According to r2SCAN meta-GGA, CuGeSc in P63mc, no. 186 has a mean Bader charge (Sc) of 1.56 e, a mean Bader charge (Cu) of -0.52 e and a mean Bader charge (Ge) of -1.05 e. At the r2SCAN meta-GGA level, Ge3SiZr5 in P63/mcm, no. 193 shows a mean Bader charge (Zr) of 1.24 e, a mean Bader charge (Ge) of -1.63 e and a mean Bader charge (Si) of -1.31 e.